formula	symmetry	theory	result	lab value
ScZr2Ni	Cmcm	r2SCAN	shear modulus 37 GPa; Young's modulus 97 GPa	-
tetragonal Sc$_{3}$Rh$_{2}$	P4/mmm, no. 123	r2SCAN	shear modulus 48.3 GPa; Young's modulus 126 GPa; Poisson ratio 0.31; density 6.21 g/cm³; hydrostatic bulk modulus 106 GPa; universal anisotropy index 0.32	-
orthorhombic La$_{2}$ZrS$_{5}$	Pnma, no. 62	r2SCAN	shear modulus 40 GPa; Young's modulus 102 GPa	-
tetragonal TaTe$_{4}$ (tantalum tetratelluride)	P4/mcc, no. 124	r²SCAN+rVV10	shear modulus 24.5 GPa; Young's modulus 61.6 GPa; Poisson ratio 0.26; density 7.80 g/cm³; hydrostatic bulk modulus 42.6 GPa; universal anisotropy index 1.1	-
rhombohedral Zn$_{3}$FeInO$_{6}$	R3m, no. 160	r²SCAN+U	shear modulus 52.8 GPa; Young's modulus 143 GPa; Poisson ratio 0.35; density 5.88 g/cm³; hydrostatic bulk modulus 164 GPa; universal anisotropy index 0.21	-
tetragonal Ba$_{2}$Ag$_{4}$Zn$_{3}$Ga	P$\bar{4}$m2, no. 115	r2SCAN	shear modulus 9.5 GPa; Young's modulus 27.0 GPa; Poisson ratio 0.41; density 6.93 g/cm³; hydrostatic bulk modulus 51.9 GPa; universal anisotropy index 11	-
rhombohedral YBiNi$_{2}$O$_{6}$	R3, no. 146	r²SCAN+U	shear modulus 66.8 GPa; Young's modulus 174 GPa; Poisson ratio 0.31; density 7.10 g/cm³; hydrostatic bulk modulus 146 GPa; universal anisotropy index 0.20	-
orthorhombic InV$_{2}$O$_{5}$	Cmcm, no. 63	r²SCAN+U	shear modulus 65.1 GPa; Young's modulus 174 GPa; Poisson ratio 0.33; density 5.08 g/cm³; hydrostatic bulk modulus 172 GPa; universal anisotropy index 0.32	-
monoclinic SrCO$_{3}$ (strontium carbonate)	P2$_{1}$/m, no. 11	r2SCAN	shear modulus 28.8 GPa; Young's modulus 74.8 GPa; Poisson ratio 0.30; density 3.68 g/cm³; hydrostatic bulk modulus 54.3 GPa; universal anisotropy index 2.0	SrCO3 (strontianite (aragonite type), Pnma): shear modulus = 32 GPa (single crystal, 298 K, aggregate from single-crystal stiffnesses, Brillouin spectroscopy), bulk modulus = 59 GPa (single crystal, 298 K, adiabatic, from single-crystal stiffnesses, Brillouin spectroscopy); SrCO3 (strontianite, Pnma): density = 3.8 g/cm³
tetragonal TiRhAuZn	P4mm, no. 99	r2SCAN	shear modulus 51.6 GPa; Young's modulus 140 GPa; Poisson ratio 0.35; density 11.3 g/cm³; hydrostatic bulk modulus 160 GPa; universal anisotropy index 0.93	-
Pr3Cu4Sn4	Immm	r2SCAN	shear modulus 52.2 GPa; Young's modulus 129 GPa; Poisson ratio 0.24; density 7.84 g/cm³; hydrostatic bulk modulus 81.4 GPa; universal anisotropy index 0.15	-
orthorhombic LiPd$_{2}$Ag$_{3}$	Cmmm, no. 65	r²SCAN+rVV10	shear modulus 38 GPa; Young's modulus 102 GPa	-
ScPdPtAg	Pmmm	r2SCAN	shear modulus 65.4 GPa; Young's modulus 172 GPa; Poisson ratio 0.32; density 11.6 g/cm³; hydrostatic bulk modulus 157 GPa; universal anisotropy index 0.38	-
monoclinic Na$_{2}$GaAlSn$_{4}$	P2$_{1}$, no. 4	r2SCAN	shear modulus 26 GPa; Young's modulus 64 GPa	-
trirutile nickel(II) antimonate	-	r²SCAN+U	shear modulus 103 GPa; Young's modulus 263 GPa	-
trigonal Sr$_{4}$Rh$_{2}$ZrO$_{9}$	P321, no. 150	r2SCAN	shear modulus 52.3 GPa; Young's modulus 136 GPa; Poisson ratio 0.30; density 5.94 g/cm³; hydrostatic bulk modulus 110 GPa; universal anisotropy index 0.35	-